With HSE06 hybrid DFT, we obtain for Rb2SrU2O7 in I4/mmm, no. 139 a maximum absolute site-projected moment within U spheres of 0.83 μB.
With r2SCAN meta-GGA, we obtain for K2CaZr3O8 in R3m, no. 160 an effective mass of electrons of 2.10 m_e.
Calculations on chalcopyrite CuBS2 (temperature: 300, mass of: Cu, mass: 107.9) with Boltzmann equation in PET-MAD, on a structure that the potential relaxed and DFT didn't, with Cu's mass set to 107.9 yield a relative coherence contribution to the lattice thermal conductivity at room temperature (BTE, machine-learned potential, mass of one element modified) of 2.56 %, a MLP-BTE ratio of four-phonon to total scattering for heat-conducting modes at room temperature, with the mass of one atomic species altered of 11.4 %, a mean free path Λ_50 at which the normalized cumulative κ_lat reaches 0.5 (BTE with an ML potential, one element's mass modified, T = 300 K) of 164.3 nm, a κ_L along a at room temperature (MLIP + BTE, one element's mass changed) of 9.70 W m⁻¹ K⁻¹, a κ_L along b at room temperature (BTE, MLIP, one element's mass modified) of 9.70 W m⁻¹ K⁻¹ and a c-axis lattice thermal conductivity κ_l at room temperature from Boltzmann transport with a machine-learning force field (MLFF) and a modified mass for one atomic species of 11.50 W m⁻¹ K⁻¹.
Calculations on RbAg2F5 in C2/c with r2SCAN meta-GGA yield an effective electron mass at 22° to the [101] direction of 0.91 m_e, a m_e* along b of 1.4 m_e and an effective electron mass at 5° to the [10−1] direction of 14 m_e.
With r2SCAN meta-GGA, we obtain for Co5Al2SiB2 in P4/mbm, no. 127 a normalized volume derivative of the magnetic moment, (V/M)(dM/dV) of 2.05 and a bulk modulus B of 242 GPa.
With r2SCAN+rVV10, against HSE06's band edges, we obtain for Si on V's site in V2O5 in Pnma a trap depth of the deepest defect level, relative to the nearest band edge of 1.59 eV, a donor ionisation energy (E_C − E_D) of 2.03 eV and a dopant acceptor ionisation energy from the valence-band edge of 1.97 eV.
With r2SCAN+U, we obtain for K2Mn(SO4)F3 in P2_1/c, no. 14 a B/G of 2.44, a P-wave velocity V_P of 4.21 km/s, a shear-wave speed c_s of 2.17 km/s, an average sound velocity of 2.43 km/s, a T_Debye of 293 K and a minimum lattice thermal conductivity κ_min of 0.78 W m⁻¹ K⁻¹.
Calculations on Ag2Cu4Pd3Sn3 in P3m1 with PET-OMat-S (machine-learned potential) yield a V/N of 16.3 Å3/atom.